tetragonal ScCu4Si2 (space group P42/mnm) was studied in r2SCAN, where its hyperbolic bandwidth equals 0.00 eV and its absorptive part ε_2 of the interband dielectric function averaged from 800 to 2500 nm equals 46.

tetragonal ThGa2 (space group I41/amd) was studied in r2SCAN + spin-orbit coupling (remark: The undoped crystal's own electrons and holes change the coefficient by 10 μV/K or more up to 10²⁰ per cm³ at 300 K, up to 10²⁰ at 600 K and up to 10²¹ at 900 K, and the second set's often at heavier doping and lower temperature too. Those values hang on the overlap, and on giving electrons and holes the same relaxation time. r2SCAN can close a real gap. HSE06 gives these bands no gap), where its a-axis Seebeck coefficient α_a (undoped, T = 300 K) equals -4 μV/K, its a-axis Seebeck coefficient α_a (undoped, T = 600 K) equals 1 μV/K, its a-axis Seebeck coefficient α_a (undoped, T = 900 K) equals 4 μV/K, its intrinsic Seebeck coefficient along the c axis at room temperature equals 7 μV/K, its intrinsic Seebeck coefficient along the c axis at 600 K equals 17 μV/K and its intrinsic Seebeck coefficient along the c axis at 900 K equals 16 μV/K.